First-principles data

crystal, symmetry, method, mean altermagnetic spin-splitting energy calculated with the HSE06 hybrid functional [eV]
monoclinic Cr2GeO5, #15, HSE06 hybrid DFT, 0.067